Within PBE, tetragonal LiPtIn4 (#97) is found to have an energy of formation of -0.3 eV/atom.
When NbOBr3 (phase not stated) is measured, the formation enthalpy is -1.555 eV/atom (298 K). Within r2SCAN+rVV10, NbOBr3 (C2) is found to have an energy of formation of -1.6 eV/atom.
Within PBEsol, tetragonal ordered Ga0.75Al0.25P (#115) is found to have an elastic constant C33 of 133.3 GPa, an elastic constant C44 of 64.99 GPa, a Poisson's ratio (Hill average) of 0.250, a Vickers hardness (empirical estimate) of 7.723 GPa, a longitudinal speed of sound in a polycrystal of 6.440 km/s and a transverse speed of sound in a polycrystal of 3.717 km/s.
Within PET-MAD-S 1.6 (machine-learned potential), ScAlN2 (P3m1) is found to have a lowest optical phonon at the zone centre (negative if imaginary) of 208.3 cm⁻¹, a mean lattice thermal conductivity at 300 K of 67.12 W/(m K), a lattice thermal conductivity across the c axis at 300 K of 71.57 W/(m K), a lattice thermal conductivity along the c axis at 300 K of 58.23 W/(m K) and a mean lattice thermal conductivity at 300 K with a single isotope of each element of 67.16 W/(m K).
CuHS (P21) was studied in r2SCAN+D4, where its density-of-states mass of the electrons equals 0.92 mₑ, its electrons' least distance to the next band, among the states near their edge equals 0.00 eV, its electron mass in the lightest direction equals 0.32 mₑ, its electron mass in the heaviest direction equals 0.75 mₑ, its electrons' distance to the next band at their edge equals 0.41 eV and its density-of-states mass of the holes equals 1.88 mₑ.
orthorhombic Ga6P5SCl (#31) was studied in r2SCAN+D4, where its net moment equals 0.0 μB/atom.
Within PBE, rhombohedral Li2Sm2CS2 (#166) (remark: 4f moments left out) is found to have a net moment of 0.0 μB/atom.
Within r²SCAN, monoclinic ordered Hf1.5Ti0.5NiSi2 (#8) is found to have a net moment of 0.0 μB/atom.